Simulation summary

r2SCAN+rVV10 predicts that MnRh2O5H in P-6m2 (remark: the magnetic order is undecided) has a net spin moment of 0.00 μB/atom.

r2SCAN meta-GGA gives Sn2PtLa in Cmcm an average Bader volume per La atom of 23.5 Å^3, an average Bader volume per Pt atom of 26.1 Å^3 and an average Bader volume per Sn atom of 24.9 Å^3.

r2SCAN meta-GGA predicts that WBa2O5 in C2/c (remark: doubtful) has an orientationally averaged effective hole mass (harmonic average) of 2.830 m_e.

r2SCAN+rVV10 predicts that Bi3CeNa3Se8 in R-3m has a distance to the convex hull of 40 meV per atom, an atomisation energy per atom of 3.50 eV atom⁻¹, a volumetric mass density of 5.80 g cm⁻³ and a ΔEf with SOC of -0.970 eV atom⁻¹.